Calculated properties

r2SCAN+rVV10 gives Sr8InBi5 [I-4] an unscreened plasma frequency of 1.14 eV, a Fermi-surface rms average of v_F of 2.26 ×10⁵ m/s, a product of electrical resistivity ρ and carrier mean free path λ of 99.0 ×10⁻¹⁶ Ω m², a minimum plasma frequency of 1.04 eV, an ω_p,max of 1.19 eV and a ρλ along the most favorable axis of 91.6 ×10⁻¹⁶ Ω m².
DFT (r2SCAN) predicts that Sr3Cu2 [R-3] has an unscreened plasma frequency of 2.28 eV, a Fermi-surface rms average of v_F of 3.33 ×10⁵ m/s, a product of electrical resistivity ρ and carrier mean free path λ of 33.5 ×10⁻¹⁶ Ω m², a minimum plasma frequency of 2.15 eV, an ω_p,max of 2.54 eV and a ρλ along the most favorable axis of 28.7 ×10⁻¹⁶ Ω m².
DFT (r2SCAN) gives Ce2Ni3CuSi4 [P-4m2] an unscreened plasma frequency of 2.78 eV, a Fermi-surface rms average of v_F of 2.79 ×10⁵ m/s, a product of electrical resistivity ρ and carrier mean free path λ of 20.7 ×10⁻¹⁶ Ω m², a minimum plasma frequency of 2.03 eV, an ω_p,max of 3.09 eV and a ρλ along the most favorable axis of 17.4 ×10⁻¹⁶ Ω m².
DFT (r2SCAN) predicts that Pt6GaAl [P4/mmm] has an unscreened plasma frequency of 4.41 eV, a Fermi-surface rms average of v_F of 4.02 ×10⁵ m/s, a product of electrical resistivity ρ and carrier mean free path λ of 10.7 ×10⁻¹⁶ Ω m², a minimum plasma frequency of 4.33 eV, an ω_p,max of 4.44 eV and a ρλ along the most favorable axis of 10.6 ×10⁻¹⁶ Ω m².
DFT (r2SCAN) gives Rh2HfGe [Cmcm] an unscreened plasma frequency of 3.55 eV, a Fermi-surface rms average of v_F of 3.86 ×10⁵ m/s, a product of electrical resistivity ρ and carrier mean free path λ of 16.4 ×10⁻¹⁶ Ω m², a minimum plasma frequency of 2.72 eV, an ω_p,max of 4.68 eV and a ρλ along the most favorable axis of 9.75 ×10⁻¹⁶ Ω m².
DFT (r2SCAN) gives LaAg7Ga5 [Imm2] an unscreened plasma frequency of 3.99 eV, a Fermi-surface rms average of v_F of 6.02 ×10⁵ m/s, a product of electrical resistivity ρ and carrier mean free path λ of 20.7 ×10⁻¹⁶ Ω m², a minimum plasma frequency of 3.73 eV, an ω_p,max of 4.39 eV and a ρλ along the most favorable axis of 18.3 ×10⁻¹⁶ Ω m².
DFT (r2SCAN) gives Y5Zn [P4/mmm] an unscreened plasma frequency of 2.59 eV, a Fermi-surface rms average of v_F of 3.03 ×10⁵ m/s, a product of electrical resistivity ρ and carrier mean free path λ of 23.1 ×10⁻¹⁶ Ω m², a minimum plasma frequency of 0.81 eV, an ω_p,max of 3.12 eV and a ρλ along the most favorable axis of 16.0 ×10⁻¹⁶ Ω m².
DFT (r2SCAN) predicts that BaMg9Zn2 [I4_1/amd] has an unscreened plasma frequency of 3.02 eV, a Fermi-surface rms average of v_F of 4.76 ×10⁵ m/s, a product of electrical resistivity ρ and carrier mean free path λ of 28.8 ×10⁻¹⁶ Ω m², a minimum plasma frequency of 2.69 eV, an ω_p,max of 3.17 eV and a ρλ along the most favorable axis of 26.5 ×10⁻¹⁶ Ω m².
DFT (r2SCAN) gives Sc2Zn3In3 [Pmmm] an unscreened plasma frequency of 5.38 eV, a Fermi-surface rms average of v_F of 7.10 ×10⁵ m/s, a product of electrical resistivity ρ and carrier mean free path λ of 12.8 ×10⁻¹⁶ Ω m², a minimum plasma frequency of 4.94 eV, an ω_p,max of 5.68 eV and a ρλ along the most favorable axis of 11.5 ×10⁻¹⁶ Ω m².
DFT (r2SCAN) gives Zr5Bi2 [C2/c] an unscreened plasma frequency of 1.54 eV, a Fermi-surface rms average of v_F of 1.60 ×10⁵ m/s, a product of electrical resistivity ρ and carrier mean free path λ of 36.5 ×10⁻¹⁶ Ω m², a minimum plasma frequency of 1.46 eV, an ω_p,max of 1.65 eV and a ρλ along the most favorable axis of 31.8 ×10⁻¹⁶ Ω m².
DFT (r2SCAN) predicts that Sc3Pd4Al [I4/mmm] has an unscreened plasma frequency of 4.95 eV, a Fermi-surface rms average of v_F of 5.38 ×10⁵ m/s, a product of electrical resistivity ρ and carrier mean free path λ of 11.4 ×10⁻¹⁶ Ω m², a minimum plasma frequency of 4.80 eV, an ω_p,max of 5.02 eV and a ρλ along the most favorable axis of 11.3 ×10⁻¹⁶ Ω m².
DFT (r2SCAN) gives Y6In2BO [Fm-3m] an unscreened plasma frequency of 2.28 eV, a Fermi-surface rms average of v_F of 3.65 ×10⁵ m/s and a product of electrical resistivity ρ and carrier mean free path λ of 35.2 ×10⁻¹⁶ Ω m².
DFT (r2SCAN) gives SrIr2Al10 [Cmcm] an unscreened plasma frequency of 2.56 eV, a Fermi-surface rms average of v_F of 5.55 ×10⁵ m/s, a product of electrical resistivity ρ and carrier mean free path λ of 43.6 ×10⁻¹⁶ Ω m², a minimum plasma frequency of 2.41 eV, an ω_p,max of 2.72 eV and a ρλ along the most favorable axis of 40.2 ×10⁻¹⁶ Ω m².
DFT (r2SCAN) predicts that Rh3PdSb2 [Pmc2_1] has an unscreened plasma frequency of 2.67 eV, a Fermi-surface rms average of v_F of 3.97 ×10⁵ m/s, a product of electrical resistivity ρ and carrier mean free path λ of 28.9 ×10⁻¹⁶ Ω m², a minimum plasma frequency of 2.03 eV, an ω_p,max of 3.25 eV and a ρλ along the most favorable axis of 21.4 ×10⁻¹⁶ Ω m².
DFT (r2SCAN) gives Y3Co8 [Im-3m] an unscreened plasma frequency of 2.03 eV, a Fermi-surface rms average of v_F of 2.16 ×10⁵ m/s, a product of electrical resistivity ρ and carrier mean free path λ of 31.3 ×10⁻¹⁶ Ω m² and a current spin polarization of 65 %.
DFT (r2SCAN) gives Ti3Nb2In [P4/mmm] an unscreened plasma frequency of 3.38 eV, a Fermi-surface rms average of v_F of 3.48 ×10⁵ m/s, a product of electrical resistivity ρ and carrier mean free path λ of 16.0 ×10⁻¹⁶ Ω m², a minimum plasma frequency of 1.84 eV, an ω_p,max of 3.93 eV and a ρλ along the most favorable axis of 12.1 ×10⁻¹⁶ Ω m².
DFT (r2SCAN) gives ScZr2Ga2 [P4/mbm] an unscreened plasma frequency of 2.53 eV, a Fermi-surface rms average of v_F of 2.40 ×10⁵ m/s, a product of electrical resistivity ρ and carrier mean free path λ of 21.7 ×10⁻¹⁶ Ω m², a minimum plasma frequency of 2.46 eV, an ω_p,max of 2.66 eV and a ρλ along the most favorable axis of 20.0 ×10⁻¹⁶ Ω m².
DFT (r2SCAN) predicts that CrRu6Ir2 [C2/m] has an unscreened plasma frequency of 4.52 eV, a Fermi-surface rms average of v_F of 3.50 ×10⁵ m/s, a product of electrical resistivity ρ and carrier mean free path λ of 9.57 ×10⁻¹⁶ Ω m², a minimum plasma frequency of 3.81 eV, an ω_p,max of 5.26 eV and a ρλ along the most favorable axis of 7.36 ×10⁻¹⁶ Ω m².
DFT (r2SCAN) predicts that SrNi3Ir2 [Cmcm] has an unscreened plasma frequency of 3.73 eV, a Fermi-surface rms average of v_F of 3.13 ×10⁵ m/s, a product of electrical resistivity ρ and carrier mean free path λ of 13.2 ×10⁻¹⁶ Ω m², a minimum plasma frequency of 1.72 eV, an ω_p,max of 5.46 eV and a ρλ along the most favorable axis of 7.20 ×10⁻¹⁶ Ω m².
r2SCAN+rVV10 predicts that La6GeSe2S3 [C2/m] has an unscreened plasma frequency of 3.07 eV, a Fermi-surface rms average of v_F of 4.88 ×10⁵ m/s, a product of electrical resistivity ρ and carrier mean free path λ of 26.9 ×10⁻¹⁶ Ω m², a minimum plasma frequency of 2.59 eV, an ω_p,max of 3.29 eV and a ρλ along the most favorable axis of 23.7 ×10⁻¹⁶ Ω m².
DFT (r2SCAN) predicts that CaRhGe2 [Immm] has an unscreened plasma frequency of 3.24 eV, a Fermi-surface rms average of v_F of 3.92 ×10⁵ m/s, a product of electrical resistivity ρ and carrier mean free path λ of 20.3 ×10⁻¹⁶ Ω m², a minimum plasma frequency of 2.18 eV, an ω_p,max of 4.28 eV and a ρλ along the most favorable axis of 13.7 ×10⁻¹⁶ Ω m².
r2SCAN+rVV10 predicts that Bi2CuHfS5 [Cmc2_1] has an unscreened plasma frequency of 1.90 eV, a Fermi-surface rms average of v_F of 3.85 ×10⁵ m/s, a product of electrical resistivity ρ and carrier mean free path λ of 55.9 ×10⁻¹⁶ Ω m², a minimum plasma frequency of 0.95 eV, an ω_p,max of 2.81 eV and a ρλ along the most favorable axis of 26.3 ×10⁻¹⁶ Ω m².
DFT (r2SCAN) predicts that SrPt6B4 [P-3m1] has an unscreened plasma frequency of 4.22 eV, a Fermi-surface rms average of v_F of 6.20 ×10⁵ m/s, a product of electrical resistivity ρ and carrier mean free path λ of 17.9 ×10⁻¹⁶ Ω m², a minimum plasma frequency of 4.13 eV, an ω_p,max of 4.37 eV and a ρλ along the most favorable axis of 16.8 ×10⁻¹⁶ Ω m².
DFT (r2SCAN) gives Ni2Al5 [P63/mmc] an unscreened plasma frequency of 3.81 eV, a Fermi-surface rms average of v_F of 4.34 ×10⁵ m/s, a product of electrical resistivity ρ and carrier mean free path λ of 16.0 ×10⁻¹⁶ Ω m², a minimum plasma frequency of 3.52 eV, an ω_p,max of 3.94 eV and a ρλ along the most favorable axis of 15.4 ×10⁻¹⁶ Ω m².
DFT (r2SCAN) gives Au2InGa [P2_1/m] an unscreened plasma frequency of 6.82 eV, a Fermi-surface rms average of v_F of 11.2 ×10⁵ m/s, a product of electrical resistivity ρ and carrier mean free path λ of 12.4 ×10⁻¹⁶ Ω m², a minimum plasma frequency of 6.00 eV, an ω_p,max of 7.62 eV and a ρλ along the most favorable axis of 10.4 ×10⁻¹⁶ Ω m².
DFT (r2SCAN) predicts that CaGaGe3 [P2_1/m] has an unscreened plasma frequency of 3.15 eV, a Fermi-surface rms average of v_F of 6.50 ×10⁵ m/s, a product of electrical resistivity ρ and carrier mean free path λ of 34.0 ×10⁻¹⁶ Ω m², a minimum plasma frequency of 2.20 eV, an ω_p,max of 4.04 eV and a ρλ along the most favorable axis of 21.4 ×10⁻¹⁶ Ω m².
DFT (r2SCAN) gives Sc5Ni2RhIn2 [P4/mbm] an unscreened plasma frequency of 2.82 eV, a Fermi-surface rms average of v_F of 3.12 ×10⁵ m/s, a product of electrical resistivity ρ and carrier mean free path λ of 21.2 ×10⁻¹⁶ Ω m², a minimum plasma frequency of 2.51 eV, an ω_p,max of 3.37 eV and a ρλ along the most favorable axis of 17.0 ×10⁻¹⁶ Ω m².
r2SCAN+rVV10 predicts that BaCeBeSe4 [P2_1/m] has an unscreened plasma frequency of 2.81 eV, a Fermi-surface rms average of v_F of 3.94 ×10⁵ m/s, a product of electrical resistivity ρ and carrier mean free path λ of 51.3 ×10⁻¹⁶ Ω m², a minimum plasma frequency of 0.16 eV, an ω_p,max of 4.86 eV and a ρλ along the most favorable axis of 17.3 ×10⁻¹⁶ Ω m².
DFT (r2SCAN) gives SrMg3Pt [P21/m] an unscreened plasma frequency of 4.15 eV, a Fermi-surface rms average of v_F of 6.11 ×10⁵ m/s, a product of electrical resistivity ρ and carrier mean free path λ of 18.8 ×10⁻¹⁶ Ω m², a minimum plasma frequency of 3.54 eV, an ω_p,max of 4.99 eV and a ρλ along the most favorable axis of 14.0 ×10⁻¹⁶ Ω m².
r2SCAN+rVV10 gives Tl3InCr2Se6 [C2/m] an unscreened plasma frequency of 0.82 eV, a Fermi-surface rms average of v_F of 3.70 ×10⁵ m/s, a product of electrical resistivity ρ and carrier mean free path λ of 281 ×10⁻¹⁶ Ω m², a minimum plasma frequency of 0.59 eV, an ω_p,max of 1.05 eV and a ρλ along the most favorable axis of 187 ×10⁻¹⁶ Ω m².
DFT (r2SCAN) predicts that Sr3Ir4Ge4 [Immm] has an unscreened plasma frequency of 2.95 eV, a Fermi-surface rms average of v_F of 4.14 ×10⁵ m/s, a product of electrical resistivity ρ and carrier mean free path λ of 25.6 ×10⁻¹⁶ Ω m², a minimum plasma frequency of 2.16 eV, an ω_p,max of 4.06 eV and a ρλ along the most favorable axis of 14.8 ×10⁻¹⁶ Ω m².
DFT (r2SCAN) predicts that HfTaAlC [P-6m2] has an unscreened plasma frequency of 3.55 eV, a Fermi-surface rms average of v_F of 4.66 ×10⁵ m/s, a product of electrical resistivity ρ and carrier mean free path λ of 20.3 ×10⁻¹⁶ Ω m², a minimum plasma frequency of 3.06 eV, an ω_p,max of 3.76 eV and a ρλ along the most favorable axis of 19.9 ×10⁻¹⁶ Ω m².